We ran r2SCAN+U on Ca12Fe8Zr7Si5O48 (P-1) and found that its largest local moment is 3.78 μ_B, its magnetisation μ0M is 0.00 T and its magnetic energy difference ΔE = E_other − EFM (lowest-energy other order) is -14.6 meV per magnetic atom. When Sn7WO16 (Immm) is calculated with r2SCANh (remark: the magnetic order is undecided), the largest local moment is 0.87 μ_B, the magnetisation μ0M is 0.00 T and the magnetic energy difference ΔE = E_other − EFM (lowest-energy other order) is -2 meV per magnetic atom.